Simulation summary

1. Ti16Ge8O47Se (P1): HSE06 unit cell volume (Z = 1) 1417 Å³
2. cubic Hf₄Cu₃SrO₁₂ (Im-3): r2SCAN+U cell volume V 467.6 Å³, number of formula units Z 2
3. Ba3SrO4 (Cmmm): r²SCAN cell volume V (16 atoms) 324.2 Å³
4. orthorhombic VThN₃ (Ima2): r²SCAN cell volume 237.0 Å³, number of atoms in the cell 20, volume per atom 11.85 Å³
5. CsAgTeS3 (P21/c): MACE-MPA-0 (machine-learned potential) conventional cell volume 765.6 Å³, number of formula units Z 4
6. Sr3RuFe2S9 (P-3m1): GGA-PBEsol conventional cell volume (Z = 1) 293.7 Å³
7. YZrZn2 (Fm-3m): HSE06 volume of the conventional unit cell 329.4 Å³, number of atoms in the cell 16
8. Na4Cu6Cd2As4S13 (I-42m): HSE06 cell volume V (58 atoms) 1336 Å³